{"formula": "V7Ru", "sg": "Im-3m, #229", "xc": "r2SCAN", "Poisson's ratio σ": 0.43, "density [g/cm3]": 7.21, "bulk modulus −V(∂P/∂V) [GPa]": 214}